r²SCAN run on SrRh(PO4)2 in C2/m finished: splitting between the top valence band and the next same-spin band = 0.17 eV
r2SCAN+U+rVV10 run on Na2MnGeBr6 in R3 finished: splitting between the top valence band and the next same-spin band = 0.17 eV
r2SCAN+U run on NH4NaNi3(P2O7)2·2H2O in C2/c finished: splitting between the top valence band and the next same-spin band = 0.06 eV
r2SCAN+rVV10 run on K2PuSbS4 in P2/m finished: splitting between the top valence band and the next same-spin band = 0.00 eV